According to G0W0 from r²SCAN, TiTaSe in P4/nmm has a G0W0 electron lifetime at 2 eV of 4.6 fs, an electron λ_inel (2 eV, G₀W₀) of 1.3 nm, an electron λ_inel (5 eV, G₀W₀) of 0.4 nm, a G0W0 quasiparticle lifetime of holes 2 eV below the Fermi level of 3.7 fs and a hot-hole inelastic mean free path λ_h at 2 eV from one-shot GW of 1.2 nm. At the G0W0 from r²SCAN level, orthorhombic Y₂PtSi in Amm2 shows a G0W0 electron lifetime at 2 eV of 4.8 fs, an electron λ_inel (2 eV, G₀W₀) of 1.75 nm, an electron λ_inel (5 eV, G₀W₀) of 0.5 nm, a G0W0 quasiparticle lifetime of holes 2 eV below the Fermi level of 2.8 fs and a hot-hole inelastic mean free path λ_h at 2 eV from one-shot GW of 1.0 nm. At the G0W0 from r²SCAN level, cubic LiTi₃N₄ in Pm3̄m shows a G0W0 electron lifetime at 2 eV of 7.0 fs, an electron λ_inel (2 eV, G₀W₀) of 2.5 nm, an electron λ_inel (5 eV, G₀W₀) of 1.2 nm, a G0W0 quasiparticle lifetime of holes 2 eV below the Fermi level of 12.6 fs and a hot-hole inelastic mean free path λ_h at 2 eV from one-shot GW of 5.9 nm. At the G0W0 from r²SCAN level, trigonal CaAg₆Ge₂ in P3̄m1 (start: r²SCAN) shows a G0W0 electron lifetime at 2 eV of 9.4 fs, an electron λ_inel (2 eV, G₀W₀) of 5.9 nm, a G0W0 quasiparticle lifetime of holes 2 eV below the Fermi level of 5.9 fs, a hot-hole inelastic mean free path λ_h at 2 eV from one-shot GW of 4.0 nm and an electron λ_inel (5 eV, G₀W₀) of 1.3 nm.